Computed values

Task: estimate the DFT-r2SCAN result for Li3Ca4Zn5 in P-6m2.
Answer: total magnetic moment 0.00 μB per formula unit

Task: estimate the r²SCAN+rVV10 result for GeNbTe<sub>6</sub> in #6.
Answer: magnetic moment 0.00 μB per formula unit

Task: estimate the DFT-PBEsol result for Be<sub>2</sub>YC<sub>4</sub> in #63.
Answer: total magnetic moment 0.00 μB per formula unit

Task: estimate the r²SCAN+rVV10 result for V<sub>6</sub>CsSb<sub>6</sub> in #12.
Answer: magnetic moment 0.00 μB per formula unit

Q: What does DFT-HSE06 give for Fe5Pd in P-3m1?
A: The magnetic moment is 14.96 μB/formula unit.

Q: What does DFT-r2SCAN give for Ga<sub>2</sub>Sr<sub>3</sub>As<sub>4</sub> in #15?
A: The magnetic moment is 0.00 μB/formula unit.

Task: estimate the r²SCAN+SOC result for Sn<sub>2</sub>CuZnO<sub>6</sub> in #146 (remark: another spin order may be lower).
Answer: magnetic moment per formula unit 1.00 μB

Q: What does r²SCAN+rVV10 give for Sb<sub>16</sub>Se<sub>3</sub> in #166?
A: The total spin moment is 0.00 μB per formula unit.

Task: estimate the DFT-r2SCAN result for CuY<sub>3</sub>O<sub>6</sub> in #2.
Answer: net moment m per formula unit 0.00 Bohr magnetons

Task: estimate the HISS result for C-type Er<sub>2</sub>Si<sub>2</sub>O<sub>7</sub> (remark: other calculations of this phase find no net moment).
Answer: net moment 6.00 μB/formula unit

Q: What does DFT-r2SCAN give for Sc4IrBi2 in I4/mcm?
A: The net moment is 0.99 μB/formula unit.

Q: What does r²SCAN+rVV10 give for CdHgAu in #107?
A: The net moment per formula unit is 0.00 μB.